Calculated properties

According to DFT-PBEsol, sphalerite (zinc monosulfide) has a unit cell volume of 153.7 Å³ and a number of formula units Z of 4.

According to GFN1-xTB (tight binding), Pd [Fm-3m] has a unit cell volume of 63.32 Å³, a number of atoms in the cell of 4 and a volume per atom of 15.83 Å³.

At the DFT-r2SCAN level, Ag$_{4}$Au$_{2}$Cu intermetallic [Immm, No. 71] shows a unit cell volume (14 atoms) of 232.2 Å³.

According to DFT-r2SCAN, TiPt$_{2}$ intermetallic [I4/mmm, No. 139] has a unit cell volume of 93.48 Å³ and a number of atoms in the cell of 6.

At the optB88-vdW level, Si3C5 [P-43m] shows a unit cell volume (8 atoms) of 74.44 Å³.

According to DFT-r2SCAN, MgHfNiPd intermetallic [Cmm2, No. 35] has a unit cell volume of 392.4 Å³ and a number of atoms in the cell of 24.

At the DFT-HSE06 level, Y2PtCu [Amm2] shows a unit cell volume (Z = 2) of 176.7 Å³.

At the DFT-r2SCAN level, A15 niobium-three-tin shows a unit cell volume (8 atoms) of 149.2 Å³.

At the DFT-r2SCAN level, Rb$_{2}$CaSn intermetallic [Cmcm, No. 63] shows a unit cell volume (16 atoms) of 834.1 Å³.

According to DFT-PBE, UIr$_{2}$Ge$_{2}$ (uranium iridium germanide) [P4/nmm, No. 129] has a unit cell volume (Z = 2) of 179.7 Å³.

According to r2SCAN+rVV10, SbIO$_{6}$ [P312, No. 149] has a unit cell volume of 114.2 Å³ and a number of formula units Z of 1.

According to DFT-r2SCAN, Zr$_{8}$Ti intermetallic [Pmmm, No. 47] has a unit cell volume (Z = 2) of 405.4 Å³ and a volume per atom of 22.52 Å³.